CuIn₂F₈ (No. 12) by r²SCAN -> net moment 0.0 μB/atom
ZnSc2O4 (Pnma) by r²SCAN -> shear modulus 51 GPa, Young's modulus 135 GPa
CuNiCr₄Se₈ (No. 216) by r²SCAN -> states at the Fermi level 0.36 per eV per atom
Ca2ScAg3 (P4/mmm) by r²SCAN -> reflectance (450 nm) 45 %, reflectance (550 nm) 56 %, reflectance (633 nm) 65 %, reflectance (650 nm) 65 %